DFT results

According to HSE06, CuBeO2 (space group P42/mmc, no. 131) has a mean altermagnetic splitting in HSE06 of 0.253 eV.

According to r2SCAN, VPd7 (space group I4/mmm, no. 139) has a density of 11.2 g/cm³.

At the r²SCAN+SOC level, pyrite FeS2 (space group Pa-3, no. 205) shows a valence spin splitting of 0.00 meV, a valence spin splitting coefficient α of 0.00 eV Å, a conduction spin splitting of 0.00 meV and a conduction spin splitting coefficient α of 0.00 eV Å.

At the r2SCAN level, Na2BiSbO4 (space group C2) shows an energy above hull of 57 meV/atom, a cohesive energy of 3.84 eV/atom, a density of 5.92 g/cm³ and a formation energy with spin-orbit coupling of -1.499 eV/atom.

According to r2SCAN, In6GaSn5 (space group Immm, no. 71) has a reflectance (450 nm) of 85 %, a reflectance (550 nm) of 85 %, a reflectance (633 nm) of 86 % and a reflectance (650 nm) of 86 %.

According to r2SCAN, Ti5VNi4 (space group Pmma, no. 51) has a calculated band gap of 0.00 eV.

According to r2SCAN, La2Ni2In (space group P4/mbm, no. 127) (remark: another defect is cheaper) has an energy of the cheapest swap of two unlike atoms of 1.65 eV.

At the r²SCAN with HSE06 band edges level, nitrogen incorporated on the oxygen sublattice (NO) in InGaO3 (space group R-3, no. 148) (remark: further charges may be stable) shows a zero phonon line (hole capture at charge -1) of 2.25 eV, a relaxation energy (hole capture at charge -1) of 0.91 eV, a mean phonon energy (hole capture at charge -1) of 49 meV, a lower bound on the Huang Rhys factor (hole capture at charge -1) of 18.6, a classical barrier to nonradiative capture (hole capture at charge -1) of 0.50 eV and an emission peak if radiative (hole capture at charge -1) of 1.35 eV.

According to r²SCAN+rVV10 with HSE06 band edges, niobium incorporated on the hafnium sublattice (NbHf) in Hf2TiS6 (space group C2/m, no. 12) has a zero phonon line (hole capture at charge 0) of 0.87 eV, a relaxation energy (hole capture at charge 0) of 0.33 eV, a mean phonon energy (hole capture at charge 0) of 35 meV, a lower bound on the Huang Rhys factor (hole capture at charge 0) of 9.6, a classical barrier to nonradiative capture (hole capture at charge 0) of 0.22 eV and an emission peak if radiative (hole capture at charge 0) of 0.54 eV.

According to MS-B86bl, VW (space group P4/nmm, no. 129) (remark: doubtful: it includes the strain energy of another functional's geometry) has a formation energy of -0.09 eV/atom.

At the HSE06 level, Cs2RbAsO4 (space group Imm2, no. 44) shows a calculated band gap of 4.74 eV.

According to r²SCAN+rVV10, amorphous Si0.59B0.29Al0.07Ba0.05Ox (remark: a learned potential made the glass) has a longitudinal speed of sound of 4.75 km/s and a transverse speed of sound of 2.84 km/s.